Compound  Space group  System  Theory  Remark  γ_surf [J/m^2]
Mg2Mo3O8  P63mc  (10-10) surface, ending in 2 O over Mg2O2  r²SCAN+U  -  1.93
SnSiTe2(110) surface  Pm, #6  -  r²SCAN+rVV10  -  0.28
KNO3(101) surface  Pmmn, #59  -  r²SCAN+rVV10  -  0.29
Ca2Th3Ge3C(0001) surface  P63/mcm, #193  -  r2SCAN  -  1.11
HfTaN(001) surface  P4/nmm, #129  N-terminated, with Hf beneath  r2SCAN  -  1.89
ScInZnSe3(010) surface  P21/m, #11  5.8 Å slab  HSEsol  doubtful: it includes the strain energy of another functional's geometry  0.52
Co4Ga3Ge(2-1-13) surface  R3, #146  -  r2SCAN  -  1.63
YZrAs(100) surface  I4/mmm, #139  8.1 Å slab  PBEsol  -  1.56
Rb2HgP(10-11) surface  R-3m, #166  -  r2SCAN  -  0.17
BaRu2Ge2(111) surface  Fddd, #70  -  r2SCAN  -  1.08
Ba2SbBr  Fd-3m  (210) surface  r²SCAN+rVV10  -  0.55
Rh2Ag  P-3m1  (01-14) surface  r2SCAN  -  1.77
TaCu3Po4(100) surface  P-43m, #215  -  r²SCAN+rVV10  -  0.50
MoGa2  P6222  (10-10) surface  r2SCAN  -  1.32
BaAg2Sn2(001) surface  I4/mmm, #139  terminated by half a layer of Ba, with Sn beneath  r2SCAN  -  0.84
Mn2CoB2(201) surface  P4/mbm, #127  -  r2SCAN  -  2.65
Mg5VO6(010) surface  C2/m, #12  4.5 Å slab  MACE-MPA-0 (machine-learned potential)  -  1.56
TiO(NO3)2(100) surface  C2/c, #15  -  r²SCAN+U+rVV10  -  0.10
Nb3P(001) surface  P42/n, #86  -  r2SCAN  -  2.43
YFeB2  Pnma  (011) surface  r2SCAN  -  2.02
La5Ag4  C2/m  (010) surface, 6.0 Å film  vdW-DF-cx  doubtful: it includes the strain energy of another functional's geometry  1.13
Sm5Ag2Sb(001) surface  I4/mcm, #140  -  r²SCAN+rVV10  -  1.06
Ta3Ru8Al3Sn2(201) surface  P4/mmm, #123  -  r²SCAN+rVV10  -  3.00
Li2SrBi2  P4/nmm  (001) surface  r²SCAN+rVV10  -  0.54
RuGa2  Fddd  (001) surface  r2SCAN  -  1.81
NaPbBi2(021) surface  Cmm2, #35  -  r2SCAN  -  0.28
TlSc4Se3(21-30) surface  P63/mmc, #194  -  r2SCAN  perhaps lowered by a distortion  0.85
Nb6AlSn  Pm-3  (210) surface  r2SCAN  -  2.07
HoNiIn5(100) surface  P4/mmm, #123  non-spin-polarized  r²SCAN+rVV10  -  1.02
Zr6ON(11-23) surface  R32, #155  -  r2SCAN  -  1.94
Y3ZnIn2  P4/mmm  (213) surface  r2SCAN  -  1.12
Sc2NiGe6(130) surface  Cmmm, #65  non-spin-polarized  r2SCAN  -  1.05